First-principles data

At the PBEsol level, SnLa$_3$O [Pm-3m, No. 221] shows a volume of the conventional unit cell (Z = 1) of 123.9 Å³.
At the PET-OMat-S (machine-learned potential) level, Pb3Ge2S2Se3 [R3m] shows a volume of the conventional unit cell (hexagonal axes, Z = 3) of 789.1 Å³.
At the r2SCAN level, Pt3CuZn4 [I4/mmm] shows a volume of the conventional unit cell of 221.1 Å³, a number of atoms in the cell of 16 and a volume per atom of 13.82 Å³.
According to r²SCAN+rVV10, Ni$_3$Rb$_2$O$_4$ [R-3m, No. 166] has a volume of the conventional unit cell (hexagonal axes, 27 atoms) of 412.3 Å³.
At the HSE06 level, AuCs$_2$P [Cmcm, No. 63] shows a volume of the conventional unit cell of 570.8 Å³ and a number of atoms in the cell of 16.
According to r²SCAN+rVV10, Ti5Ni3 [P4/mmm] has a volume of the conventional unit cell (8 atoms) of 113.0 Å³ and a volume per atom of 14.12 Å³.
At the SevenNet-l3i5 (machine-learned potential) level, yttrium(III) phosphide [Cmcm, No. 63] shows a volume of the conventional unit cell of 177.1 Å³ and a number of atoms in the cell of 8.
At the LDA level, chalcopyrite SnCdSb$_2$ shows a volume of the conventional unit cell of 534.8 Å³ and a number of atoms in the cell of 16.
At the vdW-DF level, cadmium monoxide [P4$_2$/mnm, No. 136] shows a volume of the conventional unit cell (Z = 4) of 147.7 Å³.
According to PBEsol+SOC, rhombohedral elemental antimony [R-3m, No. 166] has a volume of the conventional unit cell (hexagonal axes) of 179.7 Å³, a number of atoms in the cell of 6 and a volume per atom of 29.94 Å³.
At the PET-MAD-S 1.6 (machine-learned potential) level, wurtzite beryllium telluride shows a volume of the conventional unit cell of 90.95 Å³ and a number of formula units Z of 2.
At the r2SCAN level, AgCu$_2$Lu$_3$O$_6$ [C2/m, No. 12] shows a volume of the conventional unit cell (24 atoms) of 356.6 Å³.